Simulation summary

At the HSE06 hybrid DFT level, Ge2STe (Cm, no. 8) ((100)-plane biaxial strain: +0.5%) shows a calculated band-gap energy of 1.03 eV.
At the HSE06 hybrid DFT level, Rb2CoPdCl6 (R-3m, no. 166) shows a maximum magnitude of the atomic-sphere moment μ(Co) of 2.59 μ_B and a maximum magnitude of the atomic-sphere moment μ(Pd) of 1.25 μ_B.
At the r2SCAN meta-GGA level, CrPd (Cmcm, no. 63) shows a largest site-resolved magnetic moment of 3.43 μ_B, a saturation magnetisation μ_0M_s of 0.00 T, an unsigned degree of spin polarisation at EF of 0.00 % and a FM stabilisation energy against the most favourable competing order of -504 meV per magnetic atom.
At the r2SCAN meta-GGA level, RhPdCuAl (F-43m) (at 12 GPa) shows a mean atomic volume of 12.5 Å³/atom.
At the r²SCAN+rVV10 level, SrZrN2 (P4/nmm, no. 129) shows a maximum M2 (longitudinal acoustic mode) of 3.75 10⁻¹⁵ s³/kg, a maximum n⁷p²/(ρv) for Brillouin scattering of 73.5 10⁻⁹ m² s/kg, a dn_avg/dP of 2.18 10⁻³ per GPa and a highest photoelastic stress coefficient of 40.7 per TPa.
According to HSE06 hybrid DFT, a tin substitutional on antimony in AlSb (remark: further charges may be stable) has a ZPL energy for electron capture by the 0 charge state of 1.47 eV, a relaxation energy E_rel (electron capture, initial charge 0) of 0.20 eV, an average phonon energy for electron capture in charge state 0 of 35 meV, a lower limit of the Huang-Rhys parameter for electron capture at q = 0 of 5.7, a classical energy barrier to non-radiative electron capture by the defect in charge state 0 of 2.01 eV and an Eem (radiative e⁻ capture, initial charge 0) of 1.27 eV.
At the r2SCAN meta-GGA level, LuCoB4 (Pbam) shows a shear modulus of 184 GPa and a Young modulus of 435 GPa.
At the r2SCAN meta-GGA level, Sr2SnGe (Amm2, no. 38) (remark: metallic, and in good metals electrons carry most of the heat) shows a B/G of 1.45, a longitudinal elastic wave velocity (vl) of 3.96 km s⁻¹, a shear wave velocity of 2.38 km s⁻¹, a mean sound velocity vm of 2.63 km s⁻¹, a Debye temp. of 247 K and a κ_min of 0.48 W/(m K).
According to DFT-LDA, Tl2ZnGeS4 (I-42m, no. 121) (remark: without LO-TO splitting) has a highest optical phonon frequency at Γ of 384 1/cm.
According to r²SCAN+rVV10, C14H14OSe (P-1, no. 2) has a me* (DOS) of 7.0 m₀, an effective density of states for electrons at T = 300 K of 4.7e+20 cm⁻³, an energy separation to the next conduction band of 0.01 eV, a hole mass of 4.8 m₀, a hole density-of-states effective mass of 8.5 m₀ and a valence-band effective DOS at 300 K of 6.2e+20 cm⁻³.
At the r²SCAN+U level, Cs2Cu3CoF10 (P-1, no. 2) shows an energy above the convex hull of 0.0 meV per atom and a volumetric mass density of 4.72 g/cm³.
According to HSE06 hybrid DFT, SiSe2 (Pa-3, no. 205) has a calculated band-gap energy of 0.00 eV. When SiSe2 (phase not stated) is measured, the band gap is 2.4 eV.